Computed values

KAgO2 (P21/c) | r2SCAN+rVV10 | net moment: 0.00 μB/formula unit
C12H36Cl2MoP4 (I-42m) | r2SCAN+rVV10 | magnetic moment: 2.00 μB/formula unit
NpCuPO (P4/nmm) | PBEsol+SOC (remark: other calculations of this phase find no net moment) | net magnetic moment: 2.67 μB per formula unit
MgCrAlO4 spinel (Imma, #74) | DFT (r2SCAN) (remark: other calculations of this phase find no net moment) | total magnetic moment per formula unit: 3.00 μB
Cs2GeSe3 (C2/m, #12) | HSE06+D3 | total magnetic moment: 0.00 μB per formula unit
RbCeIn2I6 (R3) | r2SCAN+U | net moment per formula unit: 1.0 μB
K2MoF6 (P-3m1, #164) | DFT (PBEsol) | magnetic moment per formula unit: 2.00 μB
RhMn3Se8 (P-3m1) | SOGGA11 (remark: another spin order may be lower) | total spin moment per formula unit: 8.42 μB